* yttrium oxyorthogermanate in C2/c, monoclinic: PET-OMat-S (machine-learned potential) unit-cell volume (64 atoms) 931.2 Å³
* Eu4Cr2N5H3 in Pmmm, orthorhombic: DFT-r2SCAN unit-cell volume (Z = 1) 168.4 Å³, volume per atom 12.03 Å³
* Li9Al10O19 in R3, rhombohedral: DFT-r2SCAN unit-cell volume (hexagonal axes) 1890 Å³, number of formula units Z 6, volume per atom 8.290 Å³
* Ba2ZrTiO6 in P4/mmm, tetragonal: AM05 unit-cell volume 137.6 Å³, number of formula units Z 1
* Y2SiSe in I4_1/amd, tetragonal: DFT-r2SCAN unit-cell volume (Z = 4) 395.3 Å³
* lead(II) titanate in R-3c, rhombohedral: DFT-r2SCAN unit-cell volume (hexagonal axes) 365.4 Å³, number of atoms in the cell 30
* orthorhombic perovskite strontium molybdenum trioxide in Imma, orthorhombic: DFT-r2SCAN unit-cell volume 250.4 Å³, number of atoms in the cell 20
* InAlO3 in R3m: PBEsol+D3(BJ) unit-cell volume (hexagonal axes) 163.7 Å³, number of atoms in the cell 15
* Nb2WCN2 in Amm2: DFT-PBEsol unit-cell volume (Z = 2) 127.2 Å³
* NaSnAs in P6_3mc, hexagonal: PBEsol+D3 unit-cell volume (Z = 2) 156.7 Å³
* TeSeCl in C2/m, monoclinic: r2SCAN+rVV10 unit-cell volume 344.0 Å³, number of formula units Z 4
* CuAu-ordered AlGaAs2 in P-4m2: GFN1-xTB (tight binding) unit-cell volume (4 atoms) 91.12 Å³